DFT results

Task: estimate the r2SCAN with HSE06 band edges result for PtAl2/diamond(001) (remark: this method failed its lab check).
Answer: barrier height ΦBn 4.68 eV and barrier height ΦBp 0.61 eV

Q: What does r2SCAN+rVV10 give for a film of WSi2(110) [I4/mmm] on W(111) [Im-3m]?
A: The W_sep is 4.83 J/m^2, the minimum atom–atom distance between film and substrate is 2.38 angstrom and the contact potential difference (CPD) is 0.0289 eV.